First-principles data

According to r2SCAN with independent particles and HSE06's gap, O14 Sn1 Ti3 Y4 in R-3m, No. 166 has an Abbe coefficient of 28.5, a polarization anisotropy of the absorption onset of 0.16 eV, an ion-clamped dielectric constant within the independent-particle approximation (IPA) of 4.42, a photovoltaic efficiency limit for an absorber thickness of 500 nm of 0.0 % and an optical absorption coefficient α at 589 nm of 0.00 per μm.